Computed values

LiPtSb2 (P-3m1) by r²SCAN => conventional cell volume 86.16 Å³, number of formula units Z 1
Al4PAs3 (Pmm2) by PBEsol => conventional cell volume (8 atoms) 180.1 Å³